First-principles data

Sc₂Zr₃Sb₄ (scandium zirconium antimonide) (space group #193) was studied in r²SCAN, where its total magnetic moment equals 0.47 μB/formula unit.
Within r²SCAN+rVV10, BiWSbO6 (space group Pca21) is found to have a magnetic moment of 0.00 μB per formula unit.